We ran r2SCAN, against HSE06's band edges on the point defect As<sub>Se</sub> in monoclinic MgZn<sub>2</sub>Se<sub>3</sub> (Cc, No. 9) and found that its defect's deepest level, from the nearer band edge is 1.17 eV and its dopant acceptor level above the valence-band top is 1.17 eV. When the point defect H<sub>i</sub> in monoclinic Ba<sub>7</sub>Bi<sub>4</sub>O (C2/m, No. 12) is calculated with r2SCAN+rVV10, against HSE06's band edges, the defect's deepest level, from the nearer band edge is 0.27 eV, the defect's donor level, below the conduction-band bottom is 0.27 eV, the defect's acceptor level, above the valence-band top is 1.05 eV and the formation energy of interstitial H⁺ at the valence-band top is -0.45 eV. We ran r2SCAN+rVV10, against HSE06's band edges on the point defect H<sub>i</sub> in monoclinic Mg<sub>2</sub>HgTe<sub>3</sub> (Cc, No. 9) and found that its defect's deepest level, from the nearer band edge is 0.85 eV, its defect's donor level, below the conduction-band bottom is 0.85 eV, its defect's acceptor level, above the valence-band top is 1.22 eV and its formation energy of interstitial H⁺ at the valence-band top is 0.60 eV. When the point defect Ti<sub>i</sub> in ordered inverse spinel zinc orthotitanate is calculated with r2SCAN, against HSE06's band edges, the defect's deepest level, from the nearer band edge is 1.26 eV.